DFT results

* Ba2 Ga1 O6 Ta1 (Fm-3m, cubic), keeping the Ba₂InTaO₆ lattice: DFT-HSE06 computed smallest direct gap 4.970 eV
* Ce5 Cr2 S12 (C2/m, monoclinic): DFT-r2SCAN resistivity times mean free path along worst axis 335 ×10⁻¹⁶ Ω m², spin polarisation of current 100 %
* C₂HN₃ (Cmc2₁, orthorhombic): DFT-r2SCAN field gradient Vzz (C) -0.54 ×10²¹ V/m², field gradient's asymmetry (C) 0.54, field gradient Vzz (H) 2.87 ×10²¹ V/m², field gradient's asymmetry (H) 0.31, quadrupole coupling size (H) 0.198 MHz, highest NQR line (H) 0.164 MHz
* RbLi2F3 (Immm): DFT-r2SCAN formation energy -3.06 eV per atom